Calculated properties

| Crystal | Symmetry | Functional | Unit cell volume [Å³] | Number of atoms in the cell |
|---|---|---|---|---|
| Au1 Na1 S3 | C2/c | DFT-HSE06 | 526.9 | 20 |